## monoclinic MgPb₃S₄ (space group No. 12), biaxial ε_∥ = +2%, (001) plane
AK13 results
average electron effective mass: 0.42 m_0

## KLi3O2 (space group P21/c)
r2SCAN meta-GGA results
average electron effective mass: 0.61 m_0

## Ag(NH3)2F·2NH3 (space group Pnna)
r2SCAN+rVV10 results
average electron effective mass: 0.71 m_0

## Na2CdCl4 (space group C2/m)
PBEsol+D3(BJ) results
average electron effective mass: 0.38 m_0

## rhombohedral Ag₃AuTeSe (space group No. 146)
HLE16 results
average electron effective mass: 0.19 m_0

## monoclinic Tl₂UO₂F₄ (space group No. 12)
r2SCAN+rVV10 results
average electron effective mass: 42.00 m_0

## Rb5AuH4 (space group C2/m)
r2SCAN+rVV10 results
average electron effective mass: 0.49 m_0

## CdNiF5 (space group C2/c)
r2SCAN+U results
average electron effective mass: 1.60 m_0